Computed values

Within r2SCAN, Sc2TaGe2 (P4/mbm) is found to have an EFG tensor eigenvalue V$_{zz}$ for Sc of -0.94 ×10²¹ V/m², a (V$_{xx}$ − V$_{yy}$)/V$_{zz}$ at the Sc site of 0.27, a modulus of the scandium nuclear quadrupole coupling e²Qq/h of 4.99 MHz, a highest pure quadrupole resonance frequency of scandium of 1.06 MHz, an EFG tensor eigenvalue V$_{zz}$ for Ta of 18.4 ×10²¹ V/m² and a (V$_{xx}$ − V$_{yy}$)/V$_{zz}$ at the Ta site of 0.00.
MoMn$_2$N$_3$ (Cm, monoclinic) was studied in HSE06, where its theoretical band gap E$_g$ equals 1.2 eV.
Rb3AcV2O8 (P-3m1) was studied in r2SCAN, where its energy offset between the first and second valence bands equals 0.00 eV.
SrLa2In6 (P6/mmm) was studied in r2SCAN, where its R at λ = 450 nm equals 46 %, its R at λ = 550 nm equals 55 %, its R at λ = 633 nm equals 60 % and its R at λ = 650 nm equals 62 %.
MgAuSb (F-43m) was studied in PET-OMat-S (machine-learned potential), where its G$_{VRH}$ equals 16.66 GPa, its Hill Young's modulus E$_H$ equals 45.90 GPa, its elastic stiffness coefficient c$_{11}$ equals 80.00 GPa, its elastic stiffness coefficient c$_{12}$ equals 53.50 GPa, its elastic stiffness coefficient c$_{44}$ equals 19.42 GPa and its VRH Poisson's ratio equals 0.377.
The (0001) surface of Nb3VSe6 (P6322) (ending in half a plane of V over 3 Se) was studied in r2SCAN, where its average surface stress (f$_{xx}$ + f$_{yy}$)/2 (positive in tension) equals 0.2 N/m.
VLiSi$_2$O$_6$ clinopyroxene (C2/c, monoclinic) was studied in r²SCAN+U, where its net magnetic moment μ equals 0.0 μB/atom.
BaCu2Al (R-3m) (+2.25% uniaxial strain along [0001]) was studied in HSEsol (remark: without LO-TO splitting), where its highest-frequency Γ mode without LO–TO splitting equals 311 cm^-1.
Within r²SCAN+rVV10, AgGaCl4 (I-4) is found to have a distance to the convex hull of 17 meV atom⁻¹, an atomisation energy per atom of 3.07 eV atom⁻¹ and a D$_{calc}$ of 3.31 g/cm^3.
VCdNaO$_4$ (Cmcm, orthorhombic) was studied in r2SCAN, where its B/G ratio equals 3.97, its longitudinal sound velocity equals 4.44 km/s, its v$_t$ equals 1.93 km/s, its Debye sound velocity v$_D$ equals 2.18 km/s, its Debye temperature (Θ$_D$) equals 272 K and its theoretical minimum κ$_L$ equals 0.81 W/mK.
LaCaF$_5$ (C2/c, monoclinic) was studied in r2SCAN (remark: has imaginary modes; without LO-TO splitting), where its highest-frequency Γ mode without LO–TO splitting equals 432 cm^-1.
Within r2SCAN, SrPt6B2 (P6/mmm) is found to have a shear modulus of 48.9 GPa, a Young's modulus E of 134 GPa, a Poisson coefficient of 0.37, a D$_{calc}$ of 14.1 g/cm^3, a bulk modulus of elasticity of 171 GPa and a universal anisotropy index A^U of 2.9.